Computed values

formula  space group  system  theory  maximum distance from Sn to its first-shell neighbors [Å]  avg. transverse strain εT [%]
Hf4ZrSnN8  Amm2  -2.4% axial strain in the [010] direction  r2SCAN meta-GGA  2.334  0.400